Calculated properties

Co3PtPdNi7 [Fmmm]
functional: PBEsol
remark: another spin order may be lower
total magnetic moment per formula unit: 10.89 μB

CaPt4Zn2 [I4/mmm]
functional: r2SCAN
total magnetic moment per formula unit: 0.00 μB

Hf4C3P [R-3m]
functional: r2SCAN
total magnetic moment per formula unit: 0.00 μB

manganese palladium germanide MnPd3Ge [P4/nmm]
functional: PBE
total magnetic moment per formula unit: 0.00 μB

barium strontium cobalt oxide BaSrCo4O6 [C2/m]
functional: r²SCAN+rVV10
remark: another spin order may be lower
total magnetic moment per formula unit: 4.01 μB

YV2Ir2 [I4/mmm]
functional: r2SCAN
total magnetic moment per formula unit: 0.00 μB

intermetallic ThNi2Pt3 [P6/mmm]
functional: r2SCAN
total magnetic moment per formula unit: 0.00 μB

B2 NiMn
functional: HSE12
total magnetic moment per formula unit: 5.0 μB

sodium manganese vanadium oxide Na2MnV3O8 [R3]
functional: LAK
remark: not the ground state
total magnetic moment per formula unit: 8.00 μB

SrSeO3 [Pnma]
functional: r2SCAN
total magnetic moment per formula unit: 0.00 μB

actinium tantalum oxide AcTaO4 [Pnma]
functional: HSE06
total magnetic moment per formula unit: 0.00 μB

RbGd2Ag3Te5 [Cmcm]
functional: r²SCAN+rVV10
total magnetic moment per formula unit: 0.00 μB

K2Y3Te4 [P-3m1]
functional: r²SCAN+rVV10
total magnetic moment per formula unit: 0.00 μB

Sm3O4Br [P4/mmm]
functional: PBE
remark: 4f moments left out
total magnetic moment per formula unit: 0.00 μB

intermetallic CrCo6Ga5 [Cmmm]
functional: r2SCAN
total magnetic moment per formula unit: 0.00 μB

cesium telluride Cs2Te3 [Cmc21]
functional: r2SCAN
total magnetic moment per formula unit: 0.00 μB

CdMnGeCl6 [P42nm]
functional: r²SCAN+U+rVV10
total magnetic moment per formula unit: 0.00 μB

Rb2LuInBr6 [P21/c]
functional: r²SCAN+rVV10
total magnetic moment per formula unit: 0.00 μB

intermetallic Ti2V2Mn [I4/mmm]
functional: r2SCAN
total magnetic moment per formula unit: 0.00 μB

yttrium gold chloride YAu2Cl7 [P1]
functional: r²SCAN+D4
total magnetic moment per formula unit: 0.00 μB

molybdenum rhenium sulfide MoReS4 [P-6m2]
functional: PBE
total magnetic moment per formula unit: 0.35 μB

calcium magnesium silicide CaMgSi [F-43m]
functional: r2SCAN
total magnetic moment per formula unit: 0.00 μB

Eu2H2(BH4)Br [Pmm2]
functional: r2SCAN
total magnetic moment per formula unit: 14.0 μB

terbium zirconium boride TbZrB4 [P6/mmm]
functional: r2SCAN
remark: 4f moments left out
total magnetic moment per formula unit: 0.00 μB